Simulation summary

formula, space group, system, theory, remark, result
LiBa₂ReN₄ (lithium barium rhenium nitride), P2₁/m, holes, r2SCAN+SOC, -, S at carrier concentration 1e+18 cm⁻³ and T = 900 K 809 μV K⁻¹; S at carrier concentration 1e+19 cm⁻³ and T = 900 K 611 μV K⁻¹; S at carrier concentration 1e+20 cm⁻³ and T = 900 K 412 μV K⁻¹; S at carrier concentration 1e+21 cm⁻³ and T = 900 K 214 μV K⁻¹
YIr2B2, Fddd, -, r2SCAN meta-GGA, -, degree of elongation of the equilibrium particle shape 1.05; Wulff shape flatness 1.176; Wulff area ratio A_{hkl}/A_total for the dominant form 48 %; mean specific surface energy of the Wulff polyhedron 1.81 J m-2; formation energy E_f of 5 nm NPs -0.631 eV atom⁻¹; sphericity of the equilibrium crystal shape 0.94
Na₂Ni₂MnO₆ (sodium nickel manganese oxide), C2/m, -, r2SCAN+U, -, hole effective mass along the a axis 1.6 mₑ; effective mass of holes in the b direction 2.4 mₑ; out-of-plane hole effective mass (⊥ ab) 39 mₑ
Hf2N, I41/amd, -, DFT-LDA, doubtful: it includes the strain energy of another functional's geometry, ΔE (vs. P-3m1 phase) -6.80 meV per atom
LaNi₂Si (lanthanum nickel silicide), Cmcm, "(100) face, spin polarization neglected", r2SCAN meta-GGA, -, work function Φ 3.5 eV
ZnRu₂B₂ (zinc ruthenium boride), P4/mbm, -, DFT-LDA, -, average DOS within approximately ±0.2 eV of the Fermi level 0.392 states/eV per atom
Nb3V2Si3, P63/mcm, -, r2SCAN meta-GGA, -, V–V nearest-neighbor distance 2.49 Å; shortest V–Si distance 2.57 Å; shortest Nb–Si distance 2.59 Å
Li₃V₂F₈ (lithium vanadium fluoride), P2₁/c, -, r2SCAN+U, -, E_f -3.1 eV atom⁻¹
CuPdP₂O₇, C2/c, -, r2SCAN meta-GGA, -, u_rms(Cu) along a at 298 K 0.074 Å; rms displacement of Cu along the b axis at 298 K 0.102 Å; root-mean-square displacement of copper along the c axis at 298 K 0.083 Å; u_rms(Pd) along a at 298 K 0.070 Å; rms displacement of Pd along the b axis at 298 K 0.083 Å; root-mean-square displacement of palladium along the c axis at 298 K 0.079 Å
ZrNiRhZn, I-4m2, -, r2SCAN meta-GGA, -, main component Vzz of the EFG tensor at Zr -0.23 ×10²¹ V/m²; EFG asymmetry parameter η at the Zr site 0.00; absolute value of the nuclear quadrupole coupling constant of zirconium 0.988 MHz; highest pure quadrupole resonance frequency of zirconium 0.296 MHz; main component Vzz of the EFG tensor at Ni -0.21 ×10²¹ V/m²; EFG asymmetry parameter η at the Ni site 0.00
SrAu4Sb, F-43m, -, PET-OMat-S (machine-learned potential), -, polycrystalline longitudinal sound velocity 2.917 km/s; polycrystalline shear wave velocity 1.220 km/s; ΘD (elastic) 146.1 K
Na₃PaS₄ (sodium protactinium sulfide), P2/c, -, r2SCAN meta-GGA, -, density of states effective mass for electrons 13 mₑ; NC (300 K) 1.1e+21 cm⁻³; splitting between the lowest and second-lowest conduction bands 0.00 eV; hole mass 2.7 mₑ; mh* (DOS) 5.1 mₑ; hole effective density of states (Nv) at 300 K 2.9e+20 cm⁻³
intermetallic Hf₆CrSn₂, P-62m, -, r2SCAN meta-GGA, -, logarithmic volume derivative of the magnetic moment 2.21; incompressibility K 110 GPa
Zr₅Si₃ (10-10) on a magnesium selenide (100) substrate, -, -, r2SCAN+rVV10, -, smallest cross-interface atomic separation 2.87 Å; interfacial dipole 0.61 eV
Ta6RhIr5, Immm, -, r2SCAN meta-GGA, -, spectral reflectance R(λ) at 450 nm 56 %; spectral reflectance R(λ) at 550 nm 50 %; spectral reflectance R(λ) at 633 nm 43 %; spectral reflectance R(λ) at 650 nm 42 %
Ca₆CdMnO₈ (calcium cadmium manganese oxide), P4/mmm, (201) face, r2SCAN+U, -, γ_surf 1.0 J m-2
intermetallic BaAu₁₁In, C2/m, -, r2SCAN meta-GGA, -, occupation n_5p per Ba atom 6.0; centroid of the occupied Ba 5p PDOS (EF = 0) -13.51 eV; occupation n_5d per Au atom 9.8; centroid of the occupied Au 5d PDOS (EF = 0) -4.31 eV; occupation n_5s per In atom 1.3; centroid of the occupied In 5s PDOS (EF = 0) -6.57 eV
amorphous Si69Mg23B8 oxynitride with 5% N, -, -, r2SCAN+rVV10, a learned potential made the glass, density 2.45 g/cm^3
Ni₃Sn₄ (001) on a calcium sulfide (100) substrate, -, -, r2SCAN+rVV10, -, smallest cross-interface atomic separation 2.37 Å; interfacial dipole 1.33 eV
intermetallic BaZnPb, P6₃/mmc, -, HSE06+SOC, -, intrinsic carrier conc. (T = 300 K) 1.6e+20 cm⁻³; intrinsic carrier conc. (T = 600 K) 1.9e+20 cm⁻³; intrinsic carrier conc. (T = 900 K) 2.5e+20 cm⁻³
SbTe₂, Cmce, 121Sb Mössbauer resonance, r2SCAN+rVV10, -, Sb IS vs. InSb -4.44 mm/s; quadrupolar coupling constant at the Sb nucleus 3.37 mm/s; main component Vzz of the EFG tensor at Sb -7.69 ×10²¹ V/m²; EFG asymmetry parameter η at the Sb site 0.84
intermetallic MoCuAl₂, P4/mmm, -, r2SCAN meta-GGA, -, E_f -0.3 eV atom⁻¹
lead sesquioxide (Pb₂O₃), R-3, -, r2SCAN meta-GGA, -, second-order elastic constant C15 4.0 GPa
NiAsO4, I41md, -, r2SCAN+U, -, second-order elastic constant C11 361 GPa; second-order elastic constant C12 -3.5 GPa; second-order elastic constant C13 160 GPa; second-order elastic constant C33 459 GPa; second-order elastic constant C44 119 GPa; second-order elastic constant C66 30.9 GPa
TiTaAu, P4/nmm, -, r2SCAN meta-GGA, -, plasma frequency 4.40 eV; rms band velocity at the Fermi level 3.86 ×10⁵ m/s; ρ·λ 10.1 ×10⁻¹⁶ Ω m²; minimum plasma frequency 3.41 eV; Drude plasma energy (maximum over directions) 4.81 eV; resistivity–mean free path product along the best axis 8.31 ×10⁻¹⁶ Ω m²
intermetallic CoRhPt₆, P4/mmm, -, r2SCAN meta-GGA, -, saturation magnetisation μ_0M_s 0.55 T; P(EF) -28 %
aluminum antimonide (110) on a zinc germanium phosphide (110) substrate, -, -, r2SCAN+rVV10, -, work of separation (WoS) 1.06 J m-2; smallest cross-interface atomic separation 2.36 Å; interfacial dipole -0.50 eV
KCuAm₂S₄ (potassium copper americium sulfide), Cmcm, -, r2SCAN meta-GGA, -, plasma frequency 1.35 eV; rms band velocity at the Fermi level 1.70 ×10⁵ m/s; ρ·λ 49.9 ×10⁻¹⁶ Ω m²; minimum plasma frequency 0.91 eV; Drude plasma energy (maximum over directions) 1.83 eV; resistivity–mean free path product along the best axis 30.8 ×10⁻¹⁶ Ω m²
InGa₇Sb₈ (indium gallium antimonide), F-43m, -, HSE06+SOC, -, intrinsic S at T = 300 K (DOS scattering model) -683 μV K⁻¹; intrinsic S at T = 600 K (DOS scattering model) -331 μV K⁻¹; intrinsic S at T = 900 K (DOS scattering model) -225 μV K⁻¹
Ca2LaPt2PdGa3, Amm2, -, HSE06 hybrid DFT, -, volume per atom 21 Å3/atom
thallous phosphate (Tl₃PO₄), P6₃, -, r2SCAN meta-GGA, -, ab-plane effective electron mass 0.77 mₑ; effective electron mass in the c direction 0.43 mₑ
BaCa₂RuO₅ (barium calcium ruthenium oxide), Immm, -, r2SCAN meta-GGA, -, volume per atom 14 Å3/atom